Compound	Symmetry	System	Functional	Remark	Result
a-Sr$_{20}$Ti$_{20}$O$_{60}$	-	Ba incorporated on the Sr site (BaSr), arithmetic mean over sites	HSE	this method failed its lab check; a learned potential made the glass	(0/+) defect level above the top of the valence band 0.75 eV; (0/+) defect level below the bottom of the conduction band 4.06 eV
Tl$_{2}$LaInCl$_{6}$	P2$_{1}$/c	-	r²SCAN+rVV10	-	6s orbital population per Tl atom (occupied states) 1.9; Tl 6s-band center vs. VBM (occupied states) -3.60 eV; 6p orbital population per Tl atom (occupied states) 0.7; 5d orbital population per La atom (occupied states) 1.5; 4f orbital population per La atom (occupied states) 0.2; La 4f-band center vs. VBM (occupied states) -2.08 eV
Mg$_{3}$Ga$_{2}$S$_{6}$	R3	-	HSE	-	formation enthalpy -1.20 eV/atom
HgGaSCl	P3m1	-	HSE	-	calculated E$_{g}$^dir 2.24 eV; calculated band gap including spin-orbit coupling 1.36 eV; calculated smallest direct gap including spin–orbit coupling (SOC) 2.21 eV
FeNbO$_{3}$F	P2$_{1}$/m	T/K = 300	r²SCAN+U	-	cubic anharmonic force as a percentage of the harmonic force at classical thermal displacements 15; percentage of the inverse lifetime of heat-carrying phonons due to four-phonon collisions 15; Wigner coherence term as a percentage of total κ$_{L}$ 19
a-Si$_{0.84}$Zr$_{0.16}$O$_{1.24}$N$_{0.507}$	-	-	r²SCAN+rVV10	a learned potential made the glass	density (d) 3.004 g/cm3; elastic modulus 107.691 GPa; cation coordination number (mean) 4.196; mean nearest-neighbour bond distance 1.748 Å; formation energy -2.417 eV/atom
NbPd$_{2}$Al$_{3}$	P4/mmm	-	r²SCAN	-	absorptive part of the interband relative permittivity at 0.5 eV 41; absorptive part of the interband relative permittivity at 0.75 eV 35; absorptive part of the interband relative permittivity at 1 eV 35; absorptive part of the interband relative permittivity at 1.25 eV 30; absorptive part of the interband relative permittivity at 1.5 eV 23; absorptive part of the interband relative permittivity at 2 eV 21
lithium ytterbium sulfide (LiYbS$_{2}$)	R$\bar{3}$m	-	r²SCAN	-	elastic stiffness constant C$_{11}$ 114 GPa; elastic stiffness constant C$_{12}$ 30.5 GPa; elastic stiffness constant C$_{13}$ 26.0 GPa; elastic stiffness constant C$_{33}$ 75.3 GPa; elastic stiffness constant C$_{44}$ 20.1 GPa; elastic stiffness constant C$_{14}$ -2.2 GPa
tetragonal TiH$_{2}$(112) on a cubic ZrIr$_{3}$(110) substrate	-	-	r²SCAN+rVV10	-	ideal work of separation 3.93 J m-2; shortest film–substrate distance 1.69 Å; work function of TiH$_{2}$ minus that of ZrIr$_{3}$ -1.46 eV
AgAsS	Pnma	at 300 K	r²SCAN	-	κ$_{L}$ 0.99 W m-1 K-1; lattice thermal conductivity κ$_{l}$ in the absence of isotopic disorder 0.99 W m-1 K-1; phonon thermal conductivity κ$_{ph}$ in grains of size 100 nm 0.82 W m-1 K-1; phonon thermal diffusivity 0.60 mm²/s; isochoric heat capacity Cv 1.65 MJ/(m³ K); heat-capacity-weighted anharmonic linewidth (% of frequency) 6.0
ordered ZnTe$_{0.5}$S$_{0.5}$	P$\bar{4}$m2	-	r²SCAN	-	electron Fröhlich coupling constant 0.407; electron polaron binding energy 14 meV; electron effective mass including polaronic renormalisation 0.18 m₀; hole Fröhlich coupling constant 0.705; h⁺ polaron binding energy 24 meV; hole polaron effective mass 0.50 m₀
V2WC2	Cmc21	-	SevenNet-l3i5 (machine-learned potential)	without LO-TO splitting	highest phonon wavenumber at q = 0 (without LO–TO splitting) 601 cm^-1
Rh$_{3}$Cu$_{7}$	C2/m	(110) surface, 7.0 Å slab	GGA-PBEsol	-	N(E) within ~0.2 eV of E$_{F}$ 1.093 states/eV per atom
Ir$_{3}$Zn$_{22}$	C2/m	-	r²SCAN	-	iridium 5d density of states at the Fermi energy per eV per iridium atom 0.47; zinc 3d density of states at the Fermi energy per eV per zinc atom 0.007
Y3CuTe5	Pbam	-	r²SCAN	-	formation enthalpy -1.36 eV/atom
aragonite-type lanthanum orthoborate	-	-	r²SCAN with the gap of HSE06, with independent particles	-	Im(ñ) of the film at 193 nm 0.00; film RI at 193 nm 2.18
K2Pt(NO2)3Cl3	P21/m	-	r²SCAN	-	E$_{coh}$ (SOC) 3.69 eV/atom
BaCaCuF$_{7}$	P2$_{1}$/c	-	r²SCAN	-	Pugh's ductility index (B/G) 2.42; longitudinal speed of sound 4.55 km s⁻¹; shear-wave speed c$_{s}$ 2.35 km s⁻¹; mean acoustic wave velocity 2.63 km s⁻¹; Debye temperature θ$_{D}$ 325 K; minimum lattice thermal conductivity κ$_{min}$ 0.89 W m-1 K-1
Hf2ZrNiPd3As4	Pm	electrons	r²SCAN + spin-orbit coupling	The undoped crystal's own electrons and holes change the coefficient by 10 μV/K or more up to 10²⁰ per cm³ at 300 K, up to 10²¹ at 600 K and up to 10²¹ at 900 K, and the second set's often at heavier doping and lower temperature too. Those values, of which some even have their sign reversed, hang on the overlap, and on giving electrons and holes the same relaxation time. r2SCAN can close a real gap. HSE06 gives these bands no gap	highest power factor normalised by the relaxation time at 300 K 1.5 ×10¹⁰ W/(m K² s); highest power factor normalised by the relaxation time at 600 K 5.2 ×10¹⁰ W/(m K² s); highest power factor normalised by the relaxation time at 900 K 5.9 ×10¹⁰ W/(m K² s)
Co$_{2}$Sn$_{3}$	P$\bar{3}$m1	lattice fixed to that of Co$_{2}$In$_{3}$	r²SCAN	-	lowest Γ-point phonon frequency excluding acoustic modes (imaginary reported as negative) 97.47 cm^-1
delafossite copper scandium oxide	R$\bar{3}$m	electrons in the conduction band	PBEsol on HSE06 bands	The mobility isn't shown to be converged with the carriers' mesh of wavevectors; The power factor isn't converged with the carriers' mesh of wavevectors	a-axis conductivity mass at 300 K 0.66 m₀; conductivity effective mass along the c axis at 300 K 0.82 m₀
Sc11Nb3O24	P1	N on O's site, site 1a at 0.59 0.66 0.62	r²SCAN with HSE06 band edges	-	zero-phonon line for electron capture in charge state 0 3.21 eV; E$_{rel}$ (e⁻ capture at q = 0) 1.33 eV; mean phonon energy ħω for electron capture at q = 0 59 meV; lower limit of the Huang-Rhys parameter for electron capture at q = 0 22.8; classical barrier for nonradiative electron capture in the 0 charge state 0.66 eV; luminescence peak if a centre of charge 0 captures an electron radiatively 1.88 eV
Gd3Mg2Sb3O14	R-3m	-	r²SCAN	-	magnetization M 0.32 μB per atom
Y$_{3}$N$_{2}$Cl	P6$_{3}$/mmc	-	r²SCAN	-	spin polarization of the current (negative for minority spin) 0.00 %; lowest intraband plasma frequency over all polarization directions 1.35 eV; maximum plasma frequency over all directions 3.44 eV; ρλ product 26.5 10⁻¹⁶ Ω m²; ρλ along the best axis 19.1 10⁻¹⁶ Ω m²; ρ × λ (worst-case axis) 120.6 10⁻¹⁶ Ω m²
YBiOS$_{2}$	P4/nmm	-	r²SCAN+rVV10 shifted to the HSE06 gap	-	static refractive index n(0) 3.44; high-frequency dielectric constant 11.8; refractive index at 589 nm 3.97; Δn(λ → ∞) 1.038; Δn(589 nm) 1.436; optical absorption edge at 1 μm⁻¹ (direct transitions only) 1.10 eV
Ti$_{4}$ZnAlN$_{2}$	P$\bar{6}$m2	-	GGA-PBEsol	-	mean atomic volume 12.8 Å3/atom
BaMgTe$_{2}$	Pnma	Al incorporated on the Mg sublattice (AlMg)	r²SCAN+rVV10 with HSE06 band edges	-	unpaired electron count at charge +1 0.00; unpaired electron count at charge 0 1; unpaired electron count at charge -1 0.00
CoNi$_{2}$InSb	P3m1	-	r²SCAN	-	basal-plane resistivity due to electron-phonon scattering at 300 K 13.40 μΩ cm; phonon contribution to the c-axis resistivity at 300 K 53.24 μΩ cm; electron-phonon mass enhancement parameter λ 0.322; electron mean free path at 300 K 5.843 nm
Cs$_{2}$UO$_{2}$(P$_{2}$O$_{7}$)	Pmmn	Cs monovacancy (VCs), crystallographic site 4f, (x, y, z) = (0.57, 0.25, 0.49)	r²SCAN with HSE06 band edges	further charges may be stable	unpaired electron count at charge 0 1; unpaired electron count at charge -1 0.00
Sr3Si2As4	C2/c	Si vacancy	HSE	further charges may be stable	(0/2+) defect level above the top of the valence band 0.92 eV; (0/2+) defect level below the bottom of the conduction band 0.57 eV; (2-/0) defect level above the top of the valence band 1.25 eV; (2-/0) defect level below the bottom of the conduction band 0.25 eV
amorphous Ge43S40Te17	-	-	r²SCAN+rVV10	a learned potential made the glass	mass per unit volume 4.03 g/cm3
Yb$_{4}$Os$_{7}$Ge$_{6}$	Im$\bar{3}$m	-	r²SCAN	-	magnetization M 0.00 μB per atom